Q: What does r2SCAN give for thallium indium disulfide-III (P6_3/mmc, No. 194)?
A: The net magnetization is 0.00 μ_B/atom.

Task: estimate the r2SCAN+U result for tetragonal Ti2Ba3O6 (I4/mmm, No. 139).
Answer: net magnetization 0.13 μ_B/atom

Q: What does r2SCAN give for CrS (Fm-3m)?
A: The net magnetization is 0.00 μ_B/atom.

Q: What does r2SCAN+U give for monoclinic MnAg3Br2F6 (C2/m, No. 12)?
A: The net magnetization is 0.19 μ_B/atom.

Q: What does WC give for VFeSb (P63/mmc) (+3% uniaxial strain along [1-100], other dimensions held) (remark: doubtful)?
A: The net magnetization is 0.00 μ_B/atom.

Q: What does r2SCAN+rVV10 give for tetragonal Ni33Cs2Ge15 (P4/mmm, No. 123)?
A: The net magnetization is 0.00 μ_B/atom.

Q: What does r2SCAN+rVV10 give for monoclinic Ta2FeSe6 (C2/m, No. 12)?
A: The net magnetization is 0.00 μ_B/atom.

Q: What does r2SCAN give for trigonal Mn2PbF6 (P-31m, No. 162) (ferromagnetic (11-20) sheets with alternating magnetization)?
A: The net magnetization is 0.00 μ_B/atom.

Q: What does r2SCAN give for In2CrZr2S6 (C2/m)?
A: The net magnetization is 0.00 μ_B/atom.

Q: What does r2SCAN give for hexagonal Al3Y5Ca (P6_3/mcm, No. 193)?
A: The net magnetization is 0.00 μ_B/atom.

Task: estimate the HSE06 result for tetragonal BiMn2 (P4/nmm, No. 129) (remark: not the ground state).
Answer: net magnetization 2.96 μ_B/atom

Q: What does r2SCAN give for tetragonal AuCuLa6 (I4/mmm, No. 139)?
A: The net magnetization is 0.00 μ_B/atom.

Task: estimate the r2SCAN result for monoclinic In4La5 (C2/m, No. 12).
Answer: net magnetization 0.14 μ_B/atom

Task: estimate the r2SCAN result for tetragonal Ce2CaSe2F4 (I4/mmm, No. 139).
Answer: net magnetization 0.00 μ_B/atom

Q: What does r2SCAN give for trigonal Mn3Hf (P3m1, No. 156)?
A: The net magnetization is 0.00 μ_B/atom.

Task: estimate the r2SCAN result for Zn3SeS2 (Cc).
Answer: net magnetization 0.00 μ_B/atom

Q: What does PBEsol give for Zn11Cr4TiN16 (P-4)?
A: The net magnetization is 0.06 μ_B/atom.

Task: estimate the r2SCAN+rVV10 result for monoclinic PaZnBr6 (C2/m, No. 12).
Answer: net magnetization 0.12 μ_B/atom

Q: What does r2SCAN+U+rVV10 give for CuFeBr4 (I-4)?
A: The net magnetization is 0.00 μ_B/atom.

Q: What does r2SCAN+rVV10 give for monoclinic AgBa4AsI2 (P2/m, No. 10)?
A: The net magnetization is 0.11 μ_B/atom.

Q: What does r2SCAN+rVV10 give for monoclinic U2Ac5S12 (C2/m, No. 12)?
A: The net magnetization is 0.00 μ_B/atom.

Task: estimate the r2SCAN result for La6NiSn2 (P-62m).
Answer: net magnetization 0.22 μ_B/atom

Q: What does r2SCAN give for ε-silver vanadium oxide (C2/m, No. 12)?
A: The net magnetization is 0.00 μ_B/atom.

Q: What does HSE06+D3 give for kesterite SnZnCuAgSe4?
A: The net magnetization is 0.00 μ_B/atom.

Task: estimate the r2SCAN result for tetragonal Am2BaFr2O7 (I4/mmm, No. 139).
Answer: net magnetization 0.00 μ_B/atom

Task: estimate the r2SCAN result for orthorhombic SnHf3C (Cmcm, No. 63).
Answer: net magnetization 0.00 μ_B/atom

Q: What does PBEsol give for tetragonal Co4TiGe3 (I4/mmm, No. 139)?
A: The net magnetization is 0.34 μ_B/atom.

Task: estimate the r2SCAN result for trigonal Zr2YN3 (P-3m1, No. 164).
Answer: net magnetization 0.00 μ_B/atom

Q: What does r2SCAN give for Al2Ti5C3 MAX phase?
A: The net magnetization is 0.00 μ_B/atom.

Task: estimate the r2SCAN result for monoclinic Mo2V4Ti3 (C2/m, No. 12).
Answer: net magnetization 0.00 μ_B/atom

Task: estimate the BLYP result for Fe7C3 (Pnma).
Answer: net magnetization 1.23 μ_B/atom

Task: estimate the r2SCAN result for monoclinic MnMo3V6 (P2_1/m, No. 11).
Answer: net magnetization 0.00 μ_B/atom